Computed values

compound	symmetry	system	functional	remark	d<sub>FC</sub> (hole capture, initial charge state 0) [eV]	mean phonon energy E<sub>ph</sub> for capture of a hole by the 0 charge state [meV]	photoluminescence linewidth at room temperature for recombination of a valence-band hole with the defect in charge state 0 [eV]
brannerite-type ZnV<sub>2</sub>O<sub>6</sub>	C2/m, monoclinic	molybdenum atom occupying a vanadium lattice site	DD-RSH-CAM	further charges may be stable	1.10	86	0.75